- rhombohedral intermetallic Cr₇Mn (space group R3̄m): r2SCAN bulk modulus 81 GPa
- tetragonal intermetallic Sc₅Ru₄Ga (space group P4/mmm), Cd dopant on a Ga site (CdGa), 1 out of 4: r2SCAN density of states within about 0.4 eV of the Fermi level 0.639 states/eV per atom
- monoclinic PdPtTe₂Se₂ (010) surface (space group Pc), 6.5 Å thick layer: rVV10 surface electron affinity 4.82 eV
- tetragonal intermetallic Sr₃Pt₄Zn₄ (space group I4̄2m), neutral Pt monovacancy (VPt), 33-atom host supercell: HSE06 density of states within about 0.4 eV of the Fermi level 0.303 states/eV per atom
- monoclinic RbBaTaS₄ (rubidium barium tantalum sulfide) (space group P2₁/m): r2SCAN+rVV10 quadrupole coupling size (Ba) 32.2 MHz, highest NQR line (Ba) 18.3 MHz, field gradient Vzz (Ta) -10.1 ×10²¹ V/m², field gradient's asymmetry (Ta) 0.23, quadrupole coupling size (Ta) 772 MHz, highest NQR line (Ta) 165 MHz
- monoclinic BeIn₂I₄ (beryllium indium iodide) (space group P2₁): r2SCAN+rVV10 energy above hull 12 meV/atom, cohesive energy 2.71 eV/atom, density 4.90 g/cm³, formation energy with spin-orbit coupling -0.546 eV/atom
- hexagonal Sr(101̄0) on a trigonal Ta₂N(112̄1̄) substrate: r2SCAN+rVV10 work of separation 1.54 J/m², shortest distance across 2.68 Å, contact potential -1.68 eV
- Ir2AgSn4 (space group R-3m): r2SCAN (remark: metallic, and in good metals electrons carry most of the heat) bulk over shear modulus 2.98, longitudinal sound speed 3.69 km/s, transverse sound speed 1.78 km/s, mean sound speed 2.00 km/s, Debye temperature 214 K, minimum lattice thermal conductivity 0.52 W/(m K)
- trigonal BaPdPt₂Si₂ (barium palladium platinum silicide) (space group P3̄m1): r2SCAN absorption of a small sphere in water (400 to 700 nm) 27 μm²/μm³, absorption of a small sphere in water (700 to 1350 nm) 3.3 μm²/μm³
- Co2NiInN (space group P4/mmm): r2SCAN log moment slope with log volume 1.15, hydrostatic bulk modulus 201 GPa
- La8Ag2Sn (space group C2/m): r2SCAN reflectance (450 nm) 58 %, reflectance (550 nm) 64 %, reflectance (633 nm) 65 %, reflectance (650 nm) 65 %
- rhombohedral potassium hexanitroruthenate(II) (K₄Ru(NO₂)₆) (space group R3̄), (0001) slab, outermost layer K, subsurface 3 O, from the bulk band edges: r2SCAN surface ionization energy 4.39 eV
- tetragonal CaPt₃B (calcium platinum boride) (space group P4mm): r2SCAN bulk modulus 171 GPa
- orthorhombic gallium oxychloride (GaOCl) (space group Pmmn), at T = 300 K: r2SCAN+rVV10 frequency below which heat is carried (50%) 59 cm-1, frequency below which heat is carried (90%) 232 cm-1
- monoclinic La₆AsP₅ (space group C2/m): r2SCAN+rVV10 mean Bader charge (La) 1.71 e, mean Bader charge (As) -1.65 e, mean Bader charge (P) -1.72 e
- tetragonal NbGa₃(101) on a rhombohedral Bi₂Se₃(0001) substrate: r2SCAN+rVV10 (remark: this method failed a lab check: work of separation) work of separation 1.10 J/m²
- AgGaGeSe4 (space group I-4): r2SCAN+rVV10 rms displacement at 298 K (Se, c) 0.114 Å, rms displacement at 298 K (Se, perpendicular to c) 0.112 Å
- monoclinic Y₂Ga₃Ge₂ (yttrium gallium germanide) (space group C2/m): r2SCAN resistivity times mean free path along worst axis 21.7 ×10⁻¹⁶ Ω m²
- orthorhombic MgZn₂S₃ (magnesium zinc sulfide) (space group Cmc2₁), temperature: 300: Boltzmann equation in the hybrid HSE06 mean lattice thermal conductivity at 300 K by the Boltzmann equation in HSE06 15.47 W/(m K), lattice thermal conductivity in its worst direction at 300 K by the Boltzmann equation in HSE06 14.43 W/(m K), ratio of the best direction's lattice thermal conductivity to the worst's at 300 K by the Boltzmann equation in HSE06 1.15, mean width of the phonons, as a share of their frequency, at 300 K by the Boltzmann equation in HSE06 1.28 %, share of the lattice thermal conductivity that is tunnelling between modes at 300 K by the Boltzmann equation in HSE06 0.93 %
- tetragonal Tl₄CdI₆ (thallium cadmium iodide) (space group P4/mnc), after r2SCAN+rVV10 structural relaxation: G0W0@r2SCAN theoretical band gap 3.30 eV [lab value: band gap = 2.8 eV]
- orthorhombic RbGd₂CuS₄ (rubidium gadolinium copper sulfide) (space group Cmcm), (001) slab, outermost layer a half-occupied layer of RbCuS, subsurface S, from the bulk band edges: r2SCAN surface electron affinity 3.19 eV
- hexagonal Gd₄KH₃Br₈ (space group P6̄m2): r2SCAN formation energy -1.71 eV per atom
- ErNiNpO6 (space group P-31c): r2SCAN+U nearest neighbours (Np–O) 2.02 Å, nearest neighbours (Ni–O) 2.06 Å, nearest neighbours (Er–O) 2.25 Å
- cubic Ba₂InTiO₆ (barium indium titanium oxide) (space group Fm3̄m): r2SCAN plasma frequency 1.85 eV, rms Fermi velocity 1.75 ×10⁵ m/s, resistivity times mean free path 26.4 ×10⁻¹⁶ Ω m², spin polarisation of current -100 %
- Li2CaGeO4 (space group I-42m), Al on Ge's site: r2SCAN with HSE06 band edges emission width at 300 K (electron capture at charge 0) 0.77 eV
- zinc-blende GeSi, Ca dopant on a Ge site (CaGe), at the chemical potential limit most favorable to the defect: r2SCAN with HSE06 band edges (remark: further charges may be stable) formation energy with Fermi level at valence band top (charge -1) 4.88 eV, formation energy with Fermi level at valence band top (charge -2) 5.61 eV
- soddyite (U₂SiO₈·2H₂O): r2SCAN mean phonon frequency (U) 146 cm-1, mean phonon frequency (H) 1629 cm-1, mean phonon frequency (Si) 575 cm-1, mean phonon frequency (O) 430 cm-1
- Cu2Al2Se3S (space group C2), Cu vacancy, in the growth that favours it most: r2SCAN with HSE06 band edges formation energy with Fermi level in mid gap -0.47 eV
- orthorhombic Ag₂ZnF₅ (silver zinc fluoride) (space group Cmcm): r2SCAN Curie Weiss temperature 122 K
- trigonal Hf₄CP₂N (space group P3̄m1): r2SCAN shear modulus 137 GPa, Young's modulus 333 GPa, Poisson ratio 0.22, density 11.2 g/cm³, hydrostatic bulk modulus 195 GPa, universal anisotropy index 0.19
- Zn2GeSiN4 (space group P21), (001) surface, ending in N over ZnGe: r2SCAN filled surface states above valence top 0.20 eV, empty surface states below conduction bottom 0.37 eV, tensile surface stress averaged over directions -0.3 N/m
- monoclinic hafnium triselenide (HfSe₃) (space group P2₁/m), inner-shell 4f electrons of Hf atoms, reference: hafnium, in space group 194: r2SCAN binding energy from the valence band top 15.29 eV, binding energy shift 1.09 eV, initial state part of the shift 0.46 eV, screening part of the shift 0.63 eV